DFT results

| Compound | Symmetry | Case | Theory | Remark | Result |
|---|---|---|---|---|---|
| Gd2Zr2O7 (gadolinium zirconate) | No. 14 | - | r²SCAN | - | hole effective mass at 7 degrees from the direction perpendicular to the bc plane 4.9 mₑ; hole effective mass along b 20 mₑ; hole effective mass at 7 degrees from the crystallographic c direction 30 mₑ |
| BiO4Y | No. 88 | - | r²SCAN | - | me* in the ab plane 0.39 mₑ; me*[001] 0.45 mₑ |
| Cs2Hg3S8Sn2 | No. 2 | - | GGA-PBEsol | - | average volume per atom 29.0 Å^3/atom |
| In5Ru6Ta | No. 65 | - | r²SCAN | - | ρλ along the worst axis 15.1 ×10⁻¹⁶ Ω m² |
| Sc6GaSn2 | P-62m | - | r²SCAN | - | D(EF) 0.46 per eV per atom |
| C22H18Ag4N4O8 | No. 2 | - | r2SCAN+rVV10 | - | elastic stiffness C44 24.1 GPa; elastic stiffness C55 4.9 GPa; elastic stiffness C66 8.7 GPa; elastic stiffness C14 7.3 GPa; elastic stiffness C15 -0.7 GPa; elastic stiffness C16 -2.7 GPa |
| CrAu6In | P4/mmm | - | r²SCAN | metallic, and in good metals electrons carry most of the heat | Pugh ratio (K/G) 5.83; longitudinal wave velocity 3.19 km s⁻¹; speed of sound (transverse waves) 1.19 km s⁻¹; average speed of sound 1.35 km s⁻¹; characteristic Debye temperature Θ 155 K; minimum lattice thermal conductivity 0.46 W m-1 K-1 |
| AuSn/Ga2AsSb(001) contact | - | - | r²SCAN | - | interfacial energy 0.57 J m⁻² |
| C6H14N2Te10 | No. 2 | - | GGA-PBEsol | doubtful: it includes the strain energy of another functional's geometry | ΔEf 0.25 eV per atom |
| Eu4NiTi3O12 | P-1 | - | r2SCAN+U | - | m(Ni) -1.69 Bohr magnetons |
| AlO6SbZr | No. 102 | - | r²SCAN | - | ΔE_hull 60 meV/atom; cohesive energy per atom 5.94 eV per atom; mass per unit volume 5.59 g/cm³; ΔEf with SOC -2.726 eV per atom |
| WCrRuPt | Pmmm | - | r²SCAN | - | nearest-neighbour bond length d(Cr–Pt) 2.68 angstrom; nearest-neighbour bond length d(W–Ru) 2.68 angstrom |
| AgLa2 | No. 139 | - | r²SCAN | - | bare intraband plasma frequency ħω_p 3.87 eV; smallest principal Drude plasma energy ħω_p 3.19 eV; lowest bulk plasmon energy 10.72 eV; quasi-static Q_LSPR (−ε1/ε2) at 633 nm 0.46; total solar absorptance of an opaque surface 39 %; light transmittance τv of a 10 nm layer 28 % |
| BiNi2Y5(110) surface | No. 140 | top layer half a plane of Y, then Ni | r²SCAN | - | work function φ 3.28 eV |
| fresnoite-type K2O8V3 | - | - | r2SCAN+U | - | magnetisation μ0M 0.056 T |
| GeSi2 | No. 141 | uniaxial strain ∥ [100]: +2% | PET-OMat-S (machine-learned potential) | - | energy difference ΔE with respect to the unstrained lattice 3.546 meV/atom; uniaxial stress (tension positive) 2.654 GPa |
| AcURu2 | R-3m | - | r²SCAN | - | plasma energy ħω_p 2.68 eV; rms electron group velocity at EF 3.24 ×10⁵ m/s; λ × ρ0 24.1 ×10⁻¹⁶ Ω m²; lowest free-carrier plasma energy 1.90 eV; max. plasma freq. 2.99 eV; figure of merit ρλ along the optimal transport axis 19.7 ×10⁻¹⁶ Ω m² |
| CoRh4Sc5 | No. 123 | - | r²SCAN | - | Sc 3d PDOS per atom integrated over occupied states 1.8; band center ε_3d − EF of occupied Sc states -2.49 eV; Co 3d PDOS per atom integrated over occupied states 7.9; band center ε_3d − EF of occupied Co states -1.93 eV; Rh 4d PDOS per atom integrated over occupied states 8.4; band center ε_4d − EF of occupied Rh states -2.90 eV |
| ErGaPd | No. 62 | - | r²SCAN | 4f levels left out | calculated bandgap 0.00 eV |
| BaPtTe | No. 187 | - | r2SCAN+rVV10 | - | plasma energy ħω_p 1.39 eV; rms electron group velocity at EF 6.50 ×10⁵ m/s; λ × ρ0 176 ×10⁻¹⁶ Ω m²; lowest free-carrier plasma energy 0.60 eV; max. plasma freq. 1.65 eV; figure of merit ρλ along the optimal transport axis 128 ×10⁻¹⁶ Ω m² |
| O6RhScSr2 | No. 225 | - | r²SCAN | - | Curie temp. 203 K; magnetic ordering temperature in the mean-field approximation 295 K; paramagnetic Curie temperature θp 295 K; magnon band width 136 meV |
| Bi6MoO12 | No. 148 | hole transport | r2SCAN+SOC | - | Seebeck coefficient at 600 K and a carrier concentration of 1e+18 cm⁻³ 660 μV K⁻¹; Seebeck coefficient at 600 K and a carrier concentration of 1e+19 cm⁻³ 463 μV K⁻¹; Seebeck coefficient at 600 K and a carrier concentration of 1e+20 cm⁻³ 272 μV K⁻¹; Seebeck coefficient at 600 K and a carrier concentration of 1e+21 cm⁻³ 110 μV K⁻¹ |
| Nb6Zn7 | No. 166 | neutral missing zinc atom, lattice site 3a (0 0 0), μ_Zn at the Zn-rich limit | r²SCAN | - | unrelaxed defect formation energy 2.53 eV; Δμ_tot 0.0 Bohr magnetons |
| H6K2N3Na | No. 84 | - | r²SCAN | - | one-dimensional r.m.s. amplitude of vibration of potassium atoms at 298 K 0.167 angstrom; one-dimensional r.m.s. amplitude of vibration of sodium atoms at 298 K 0.152 angstrom; one-dimensional r.m.s. amplitude of vibration of nitrogen atoms at 298 K 0.166 angstrom; one-dimensional r.m.s. amplitude of vibration of hydrogen atoms at 298 K 0.249 angstrom |